At the derived from diffusion Monte Carlo on cohesion (with LDA's fixed nodes) and from the RPA on formation and cohesion (on r²SCAN's orbitals) level, Sr₅Si₂N₆ (C2/c) shows a shortfall of the RPA's cohesive energy of 0.17 eV per atom.